Computed values

According to HSE06 with spin–orbit coupling, free holes in Mg₂BaSe₃ (Immm, #71) has a max. power factor/τ (Seebeck magnitude ≥ 100 μV/K, T = 300 K) of 3.1 ×10¹⁰ W/(m K² s).

At the r2SCAN with spin–orbit coupling level, free holes in CdAg₂GeS₄ (Pna2₁, #33) shows a maximum S²σ/τ at room temperature of 9.6 ×10¹⁰ W/(m K² s), a maximum S²σ/τ at 600 K of 20 ×10¹⁰ W/(m K² s) and a maximum S²σ/τ at 900 K of 25 ×10¹⁰ W/(m K² s).

At the HSE06 with spin–orbit coupling level, holes in Zr(AsO4)F (C2/m) (remark: The holes are so heavy that they may hop rather than move in bands, which the calculation assumes) shows a maximum S²σ/τ at room temperature of 14 ×10¹⁰ W/(m K² s), a maximum S²σ/τ at 600 K of 17 ×10¹⁰ W/(m K² s) and a maximum S²σ/τ at 900 K of 18 ×10¹⁰ W/(m K² s).

At the HSE06 with spin–orbit coupling level, free holes in ordered In₀.₅Al₀.₅N (I4̄2d, #122) shows a maximum S²σ/τ at room temperature of 26 ×10¹⁰ W/(m K² s), a maximum S²σ/τ at 600 K of 65 ×10¹⁰ W/(m K² s) and a maximum S²σ/τ at 900 K of 88 ×10¹⁰ W/(m K² s).

At the r2SCAN with spin–orbit coupling level, CB electrons in NaSbF₆ (Fm3̄m, #225) shows a maximum S²σ/τ at room temperature of 3.8 ×10¹⁰ W/(m K² s), a maximum S²σ/τ at 600 K of 10 ×10¹⁰ W/(m K² s) and a maximum S²σ/τ at 900 K of 17 ×10¹⁰ W/(m K² s).

At the r2SCAN with spin–orbit coupling level, CB electrons in SnCa₂Te₃ (Immm, #71) shows a maximum S²σ/τ at room temperature of 33 ×10¹⁰ W/(m K² s), a maximum S²σ/τ at 600 K of 84 ×10¹⁰ W/(m K² s) and a maximum S²σ/τ at 900 K of 120 ×10¹⁰ W/(m K² s).

According to r2SCAN with spin–orbit coupling, free holes in ScKO₂ (R3̄m, #166) has a maximum S²σ/τ at room temperature of 26 ×10¹⁰ W/(m K² s), a maximum S²σ/τ at 600 K of 52 ×10¹⁰ W/(m K² s) and a maximum S²σ/τ at 900 K of 66 ×10¹⁰ W/(m K² s).

According to r2SCAN with spin–orbit coupling, CB electrons in Au₂CaO₄ (I4₁/a, #88) has a maximum S²σ/τ at room temperature of 7.5 ×10¹⁰ W/(m K² s), a maximum S²σ/τ at 600 K of 16 ×10¹⁰ W/(m K² s) and a maximum S²σ/τ at 900 K of 19 ×10¹⁰ W/(m K² s).

According to HSE06 with spin–orbit coupling, free holes in ZnCa₂N₂ (I4/mmm, #139) has a maximum S²σ/τ at room temperature of 12 ×10¹⁰ W/(m K² s), a maximum S²σ/τ at 600 K of 31 ×10¹⁰ W/(m K² s) and a maximum S²σ/τ at 900 K of 48 ×10¹⁰ W/(m K² s).

At the r2SCAN with spin–orbit coupling level, electrons in AgGe2As3 (Cc) (remark: The undoped crystal's own electrons and holes change the coefficient by 10 μV/K or more up to 10²⁰ per cm³ at 300 K, up to 10²⁰ at 600 K and up to 10²⁰ at 900 K, and the second set's often at heavier doping and lower temperature too. Those values, of which some even have their sign reversed, hang on the overlap, and on giving electrons and holes the same relaxation time. r2SCAN can close a real gap. HSE06 gives these bands no gap) shows a maximum S²σ/τ at room temperature of 6.9 ×10¹⁰ W/(m K² s), a maximum S²σ/τ at 600 K of 21 ×10¹⁰ W/(m K² s) and a maximum S²σ/τ at 900 K of 34 ×10¹⁰ W/(m K² s).

At the HSE06 with spin–orbit coupling level, free holes in AgLaOTe (P4/nmm, #129) shows a max. power factor/τ (Seebeck magnitude ≥ 100 μV/K, T = 300 K) of 3.5 ×10¹⁰ W/(m K² s) and a max. power factor/τ (Seebeck magnitude ≥ 100 μV/K, T = 600 K) of 12 ×10¹⁰ W/(m K² s).

According to r2SCAN with spin–orbit coupling, CB electrons in InCuSr₂O₃S (P4/nmm, #129) has a maximum S²σ/τ at room temperature of 2.1 ×10¹⁰ W/(m K² s), a maximum S²σ/τ at 600 K of 5.5 ×10¹⁰ W/(m K² s) and a maximum S²σ/τ at 900 K of 9.1 ×10¹⁰ W/(m K² s).

According to DFT-HSE06, holes in NdN (Fm-3m) has a maximum S²σ/τ at room temperature of 35 ×10¹⁰ W/(m K² s), a maximum S²σ/τ at 600 K of 110 ×10¹⁰ W/(m K² s) and a maximum S²σ/τ at 900 K of 200 ×10¹⁰ W/(m K² s).

At the r2SCAN with spin–orbit coupling level, CB electrons in NbSe₂Cl₂ (P1̄, #2) (remark: The undoped crystal's own electrons and holes change the coefficient by 10 μV/K or more up to 10¹⁸ per cm³ at 900 K, and the second set's often at heavier doping and lower temperature too. Those values hang on the gap, and on giving electrons and holes the same relaxation time. r2SCAN usually makes a gap too narrow. HSE06 gives these bands a gap of 1.87 eV) shows a maximum S²σ/τ at room temperature of 17 ×10¹⁰ W/(m K² s), a maximum S²σ/τ at 600 K of 27 ×10¹⁰ W/(m K² s) and a maximum S²σ/τ at 900 K of 28 ×10¹⁰ W/(m K² s).

At the r2SCAN with spin–orbit coupling level, free holes in BaBiO₅As (P1̄, #2) shows a maximum S²σ/τ at room temperature of 8.6 ×10¹⁰ W/(m K² s), a maximum S²σ/τ at 600 K of 15 ×10¹⁰ W/(m K² s) and a maximum S²σ/τ at 900 K of 18 ×10¹⁰ W/(m K² s).

At the HSE06 with spin–orbit coupling level, free holes in P (P3̄m1, #164) shows a maximum S²σ/τ at room temperature of 14 ×10¹⁰ W/(m K² s), a maximum S²σ/τ at 600 K of 29 ×10¹⁰ W/(m K² s) and a maximum S²σ/τ at 900 K of 44 ×10¹⁰ W/(m K² s).